Simulation summary

Compound; Symmetry; Method; Remark; Formation energy [eV/atom]
KNa4SbO5; C2/m; DFT-r2SCAN; -; -1.64
tetragonal Sr2Pd3ZnSi4; P-4m2, #115; DFT-r2SCAN; -; -0.64
cubic MgYCuGa; F-43m, #216; DFT-PBEsol; -; -0.38
rhombohedral LiNi2IO6; R3, #146; DFT (LDA); doubtful: it includes the strain energy of another functional's geometry; -1.09